Co1 O4 Te1 (P2₁/c) by r2SCAN+U → root-mean-square displacement of Co along one axis at 0 K 0.040 Å, root-mean-square displacement of Te along one axis at 0 K 0.027 Å, root-mean-square displacement of O along one axis at 0 K 0.054 Å